First-principles data

formula, space group, functional, result
trigonal Ca3Ga3O14Si2Ta, "P321, no. 150", r²SCAN, shortest Si–O bond length 1.60 Å; shortest Ga–O bond length 1.83 Å; shortest Ta–O bond length 1.98 Å; shortest Ca–O bond length 2.35 Å
monoclinic C3Cu3Mn4Sc2, "C2/c, no. 15", r²SCAN, shortest Mn–C bond length 1.93 Å; shortest Sc–C bond length 2.26 Å; dNN(Cu–Cu) 2.55 Å
tetragonal SbSn, "I4mm, no. 107", r²SCAN+rVV10, shortest Sn–Sb bond length 2.88 Å
Y2Ni3Si, R-3m, r²SCAN, shortest Ni–Si bond length 2.49 Å; shortest Y–Ni bond length 2.92 Å
rhombohedral Ru3Ta, "R-3m, no. 166", r²SCAN, shortest Ta–Ru bond length 2.67 Å; dNN(Ru–Ru) 2.68 Å
tetragonal Ce2CoGa9Ge2, "P4/nmm, no. 129", r²SCAN, shortest Co–Ga bond length 2.45 Å; shortest Ga–Ge bond length 2.45 Å; dNN(Ga–Ga) 2.54 Å; shortest Ce–Ge bond length 2.98 Å
tetragonal Pd5Pt4, "I4/mmm, no. 139", r²SCAN, dNN(Pd–Pd) 2.71 Å; shortest Pd–Pt bond length 2.71 Å
monoclinic Ga3LaMg9, "C2/m, no. 12", r²SCAN, shortest Mg–Ga bond length 2.84 Å; dNN(Mg–Mg) 2.93 Å; shortest La–Mg bond length 3.48 Å
triclinic Na3BiO(OH)4·2H2O, "P-1, no. 2", r²SCAN+rVV10, shortest O–H bond length 0.97 Å; shortest Bi–O bond length 2.08 Å; shortest Na–O bond length 2.27 Å
BaCuSi2, Pmmn, r²SCAN, shortest Cu–Si bond length 2.41 Å; shortest Ba–Si bond length 3.27 Å
cubic O3W, "Im-3, no. 204", r²SCAN, shortest W–O bond length 1.90 Å
monoclinic C4H14O8P2Zn, "C2/c, no. 15", r²SCAN+rVV10, shortest H–O bond length 0.98 Å; shortest H–C bond length 1.09 Å; shortest P–O bond length 1.51 Å; shortest Zn–O bond length 1.92 Å